Calculated properties

YCuGa2 (space group Cmmm)
functional: r2SCAN
DOS at EF: 0.45 per eV per atom

Ag1 Cd1 In1 S3 (space group Cm), at 300 K
functional: r2SCAN+rVV10
50% quantile of the κL-weighted phonon frequency distribution: 35 1/cm
90% quantile of the κL-weighted phonon frequency distribution: 108 1/cm

Bi1 Ge1 Te3 (space group P21/m)
functional: r2SCAN+rVV10
remark: metallic, and in good metals electrons carry most of the heat
B/G: 3.18
P-wave velocity VP: 2.53 km s⁻¹
S-wave velocity VS: 1.19 km s⁻¹
mean sound velocity vm: 1.34 km s⁻¹
Debye temperature: 126 K
amorphous limit of the lattice thermal conductivity: 0.27 W/(m K)

Fr2CaBr4 (space group I4/mmm)
functional: r2SCAN+rVV10
heat of formation: -2.16 eV per atom

Al0.5625Ga0.4375P/In0.375Al0.625P on In0.375Al0.625P(001)
functional: HSE06 + SOC
barrier height for electrons going from Al0.5625Ga0.4375P to In0.375Al0.625P: 0.140 eV
barrier height for holes going from Al0.5625Ga0.4375P to In0.375Al0.625P: 0.171 eV
calculated energy gap of Al0.5625Ga0.4375P: 1.879 eV
calculated energy gap of In0.375Al0.625P: 2.189 eV

Ca7 N2 Sb3 (space group I4/mmm), wavelength: 633, thickness: 10
functional: PBEsol, for the best-conducting or the mean polarisation
remark: above a zero of ε1 at 0.99 eV that is too damped to count
energy of the first plasmon for the polarisation of highest conductivity or averaged over polarisations: 12.60 eV

Cr1 F12 Ta2 (space group P-1)
functional: HSE06
calculated smallest direct band-gap energy Eg,dir: 3.56 eV
calculated Eg^SOC: 3.51 eV

Dy2 O3 (space group P-3m1), interstitial Li atom, in the growth that favours it most
functional: r2SCAN with HSE06 band edges
remark: further charges may be stable
formation energy in the +1 charge state with the Fermi level at the valence band maximum: -2.66 eV

Cu1 In1 Zr2 (space group I4/mmm)
functional: r2SCAN
R at λ = 450 nm: 46 %
R at λ = 550 nm: 46 %
R at λ = 633 nm: 50 %
R at λ = 650 nm: 52 %

Ga1 La2 Ni3 (space group P63/mmc)
functional: r2SCAN
distance between the nearest nickel and gallium atoms: 2.39 Å
closest Ni–Ni contact distance: 2.39 Å
distance between the nearest lanthanum and nickel atoms: 3.08 Å

SrCaAg10 (space group Pmmm)
functional: r2SCAN
DOS at EF: 0.35 per eV per atom

Al4 Ga1 Pt1 (space group I41/amd)
functional: r2SCAN
optical absorption per unit volume of a small spherical particle in water between 400 and 700 nm: 7.8 μm²/μm³
optical absorption per unit volume of a small spherical particle in water between 700 and 1350 nm: 9.7 μm²/μm³

Ba1 Li2 Te2 (space group Pnma)
functional: r2SCAN
incompressibility: 29 GPa

Hf1 La2 N2 O4 Zr1 (space group C2)
functional: r2SCAN
remark: without LO-TO splitting
highest Γ-point phonon frequency: 827 1/cm

Nb2ZnIn (space group P4/mmm)
functional: r2SCAN
zz component of the Nb electric-field-gradient tensor in its principal axis system: 5.32 ×10²¹ V/m²
niobium electric field gradient (EFG) asymmetry parameter: 0.22
magnitude of the Nb quadrupole coupling constant: 41.2 MHz
frequency of the uppermost Nb NQR line: 6.83 MHz
zz component of the Zn electric-field-gradient tensor in its principal axis system: -6.41 ×10²¹ V/m²
zinc electric field gradient (EFG) asymmetry parameter: 0.00

rock-salt CaO (space group Fm-3m), Br substituting for O, 1 in 16
functional: DD-PBE0
calculated max. energy gap near EF: 5.516 eV
calculated gap between the highest occupied and lowest unoccupied levels: 0.000 eV
lab value: undoped CaO (Fm-3m): band gap 6.9 eV (direct, from optical data)

La2Sc2Ge2C (space group I4/mmm)
functional: r2SCAN
DOS at EF: 0.087 per eV per atom

Al1 Ta1 Y1 (space group P4/nmm)
functional: r2SCAN+SOC
electronic DOS in a window of about ±0.2 eV centered on the Fermi energy: 0.606 states/eV per atom

Ca3 Ni2 P4 Zn2 (space group P-3m1)
functional: r2SCAN
N_3d(EF) of Ca in states/(eV·Ca atom): 0.14
N_3d(EF) of Ni in states/(eV·Ni atom): 1.02
N_3d(EF) of Zn in states/(eV·Zn atom): 0.002
N_3p(EF) of P in states/(eV·P atom): 0.27

Fr2 H3 Rb1 (space group I4/mmm), -3% biaxial strain in the (100) plane
functional: revTPSS
calculated band-gap energy: 2.54 eV

In1 Pt1 Zr1 (space group P-62m)
functional: r2SCAN
distance between the nearest platinum and indium atoms: 2.71 Å
distance between the nearest zirconium and platinum atoms: 2.93 Å

Ir2 Nb1 Zn1 (space group I4/mmm)
functional: r2SCAN
ωp: 5.48 eV
r.m.s. Fermi speed: 7.38 ×10⁵ m/s
bulk resistivity × electron mean free path: 12.4 ×10⁻¹⁶ Ω m²
lowest plasma frequency ωp: 3.36 eV
maximum Drude plasma frequency: 8.20 eV
ρλ product along the best axis: 5.61 ×10⁻¹⁶ Ω m²

Cr2 Na2 Se6 Ti1 (space group C2/m)
functional: r2SCAN + SOC
magneto-crystalline anisotropy energy density K_MCA: 0.035 MJ/m³
magnetic anisotropy ΔE: 0.027 meV per magnetic atom
net spin magnetization: 0.28 T

olivine-type Ca2GeO4(101)/cubic InSb(100) interface
functional: r2SCAN+rVV10
work of interfacial separation: 0.961 J m⁻²
shortest interatomic distance across the interface: 2.09 Å
dipole-induced potential shift at the interface: -2.04 eV

Zn3Bi (space group P-3)
functional: r2SCAN+rVV10
volume per atom: 19.7 A^3/atom

Co6 Ge1 La12 (space group Im-3)
functional: r2SCAN
volume per atom: 27.3 A^3/atom

Al2 Ga2 In2 N5 P1 (space group C2)
functional: r2SCAN
electron band mass: 0.15 m_0

Al2 Pd1 Ru1 (space group P4/mmm)
functional: r2SCAN
optical absorption per unit volume of a small spherical particle in water between 400 and 700 nm: 18 μm²/μm³
optical absorption per unit volume of a small spherical particle in water between 700 and 1350 nm: 6.6 μm²/μm³

Se5 Sn1 Sr2 (space group P21212), on the r2SCAN+rVV10 structure
functional: r2SCAN+rVV10 with independent particles and HSE06's gap, where absorption reaches 1 per μm
remark: by direct transitions alone, 0.22 eV above the indirect gap
calculated Eg (optical): 1.97 eV

Cd2 S1 Te2 Zn1 (space group P3m1)
functional: r2SCAN
lowest optical phonon frequency at Γ (imaginary shown as negative): 25.58 1/cm

Eu2GeOsO8 (space group C2), at 600 K
functional: r2SCAN
cubic-to-harmonic force ratio in percent at classical thermal displacements: 22
percent of heat-carrying phonon scattering due to four-phonon processes: 9
wave-like tunneling share of κL in percent: 18

La1 O4 P1 (space group I41/amd)
functional: r2SCAN
energy above the convex hull: 42 meV per atom
cohesive energy: 6.37 eV per atom
D_calc: 4.69 g cm⁻³
lab value: La1 O4 P1 (monazite, P21/c): density 5.08 g/cm³ (calculated from cell)